Simulation summary

formula & symmetry & method & remark & result \\
\hline
Hf2OZr & Cmmm, no. 65 & GGA-PBEsol & - & cell volume 135.2 Å³; number of formula units Z 2; volume per atom 16.91 Å³ \\
C46H26Br6N8O12 & P-1, no. 2 & rVV10 & - & unit cell volume (Z = 1) 1112 Å³; volume per atom 11.34 Å³ \\
K2SnCd2Te4 & C2/m & HSE & - & unit cell volume (Z = 2) 639.9 Å³ \\
rock-salt PbSe & Fm-3m & r2SCAN+rVV10 & - & unit cell volume (Z = 4) 230.7 Å³ \\
Mn2O5Ra2 & I4/mmm, no. 139 & r²SCAN & - & volume of the conventional unit cell 263.3 Å³; number of formula units Z 2; volume per atom 14.63 Å³ \\
cubic Laves phase Ni2Zr & - & MACE-MPA-0 (machine-learned potential) & - & volume of the unit cell (Z = 8) 335.7 Å³; volume per atom 13.99 Å³ \\
Ge3HfTh4 & I4/mcm, no. 140 & GGA-PBEsol & - & unit cell volume (32 atoms) 768.3 Å³ \\
B4 MgO & - & PET-OMAD-S (machine-learned potential) & - & unit-cell volume 47.59 Å³; number of formula units Z 2 \\
tetragonal O3PbTi & - & r2SCANh & - & cell volume 65.90 Å³; number of atoms in the cell 5; volume per atom 13.18 Å³ \\
Pb3Sn2Se5 & Immm & r2SCAN+rVV10 & - & unit cell volume (20 atoms) 562.4 Å³ \\
O9ScSr3Ti2 & P-3m1, no. 164 & r²SCAN & - & cell volume V (15 atoms) 188.1 Å³ \\
Cs2O & Pnma & r²SCAN & - & unit cell volume (12 atoms) 371.7 Å³ \\
C3Ge2Si4Sn3 & Cm, no. 8 & HSE & - & conventional cell volume 441.0 Å³; number of formula units Z 2 \\
Mn6Mo2W & Fmmm, no. 69 & GGA-PBEsol & - & volume of the unit cell (36 atoms) 446.8 Å³ \\
BaAuSn & P63/mmc & GGA-PBEsol & - & volume of the unit cell (6 atoms) 184.3 Å³; volume per atom 30.72 Å³ \\
VW2 & Fmmm, no. 69 & r²SCAN & - & unit cell volume (Z = 4) 180.5 Å³ \\
Nb2W3 & R-3m, no. 166 & OFR2 & - & volume of the conventional unit cell (hexagonal axes) 245.3 Å³; number of atoms in the cell 15 \\
GeLiSr2 & R3m, no. 160 & rev-vdW-DF2 & - & volume of the conventional unit cell (hexagonal axes, Z = 3) 413.5 Å³ \\
CsCu4S3 & P4/mmm, no. 123 & optB88-vdW & - & volume of the conventional unit cell (8 atoms) 152.9 Å³ \\
YAgTe2 & P-421m & r2SCAN+rVV10 & - & unit cell volume 234.4 Å³; number of atoms in the cell 8; volume per atom 29.30 Å³ \\
MgGeN2 & P3m1 & r²SCAN & - & unit-cell volume (Z = 1) 47.97 Å³ \\
BeS2Zn & Cm, no. 8 & r²SCAN & - & unit cell volume (16 atoms) 269.5 Å³; volume per atom 16.85 Å³ \\
Na2Tl & C2221, no. 20 & r²SCAN & - & unit-cell volume (48 atoms) 1426 Å³ \\
Sn3Ge5 & Pm & GFN1-xTB (tight binding) & - & volume of the conventional unit cell 435.2 Å³; number of formula units Z 2 \\
Bi2MgO6 & P-31m, no. 162 & MACE-MPA-0 (machine-learned potential) & - & unit-cell volume 122.4 Å³; number of atoms in the cell 9 \\
SnI2 & Pnma & LDA & - & conventional cell volume (Z = 4) 425.9 Å³ \\
cubic perovskite LaMnO3 & - & r²SCAN & - & volume of the conventional unit cell (5 atoms) 59.26 Å³; volume per atom 11.85 Å³ \\
C2Cd3Te2Zn3 & Cmm2, no. 35 & GGA-PBE & - & unit cell volume 416.1 Å³; number of formula units Z 2; volume per atom 20.81 Å³ \\
Li4AgCu & Amm2 & PET-MAD-S 1.6 (machine-learned potential) & - & unit cell volume 179.3 Å³; number of atoms in the cell 12; volume per atom 14.94 Å³ \\
AlCrFe2 & F-43m, no. 216 & GGA-PBEsol & doubtful & conventional cell volume 184.5 Å³; number of atoms in the cell 16 \\
PtWZr6 & I4/mmm, no. 139 & HSE & - & volume of the unit cell (Z = 2) 330.4 Å³ \\
Li3Pb & Fm-3m & PW91 & - & cell volume 300.8 Å³; number of formula units Z 4 \\